Calculations on Pd$_{5}$Ge (space group No. 12) with r2SCAN meta-GGA yield an interband ε$_{2}$ at 0.5 eV of 94, an interband ε$_{2}$ at 0.75 eV of 69, an interband ε$_{2}$ at 1 eV of 52, an interband ε$_{2}$ at 1.25 eV of 38, an interband ε$_{2}$ at 1.5 eV of 31 and an interband ε$_{2}$ at 2 eV of 19. Calculations on CuMnCaAs$_{2}$ (space group No. 119) with r2SCAN meta-GGA yield an interband ε$_{2}$ at 0.5 eV of 17, an interband ε$_{2}$ at 0.75 eV of 17, an interband ε$_{2}$ at 1 eV of 14, an interband ε$_{2}$ at 1.25 eV of 12, an interband ε$_{2}$ at 1.5 eV of 9.6 and an interband ε$_{2}$ at 2 eV of 7.9. Calculations on GaPd$_{6}$Se$_{2}$ (space group No. 107) with r2SCAN meta-GGA yield an interband ε$_{2}$ at 3 eV of 8.1 and an interband ε$_{2}$ at 5 eV of 4.8. With r2SCAN meta-GGA, we obtain for CaPdGa (space group Pbcm) an interband ε$_{2}$ at 3 eV of 6.1 and an interband ε$_{2}$ at 5 eV of 5.9. With r2SCAN meta-GGA, we obtain for Sc$_{6}$GeS$_{4}$ (space group No. 63) an interband ε$_{2}$ at 3 eV of 5.7 and an interband ε$_{2}$ at 5 eV of 5.9. Calculations on ZnRu$_{2}$Sc$_{8}$ (space group No. 44) with r2SCAN meta-GGA yield an interband ε$_{2}$ at 0.5 eV of 50, an interband ε$_{2}$ at 0.75 eV of 33, an interband ε$_{2}$ at 1 eV of 23, an interband ε$_{2}$ at 1.25 eV of 24, an interband ε$_{2}$ at 1.5 eV of 26 and an interband ε$_{2}$ at 2 eV of 21. With r2SCAN meta-GGA, we obtain for Ti4Ag3 (space group I4/mmm) an interband ε$_{2}$ at 3 eV of 11 and an interband ε$_{2}$ at 5 eV of 5.4. Calculations on Ba2Mg2GeSi (space group P4mm) with r2SCAN meta-GGA yield an interband ε$_{2}$ at 0.5 eV of 8.3, an interband ε$_{2}$ at 0.75 eV of 4.4, an interband ε$_{2}$ at 1 eV of 4.0, an interband ε$_{2}$ at 1.25 eV of 4.6, an interband ε$_{2}$ at 1.5 eV of 5.7 and an interband ε$_{2}$ at 2 eV of 21.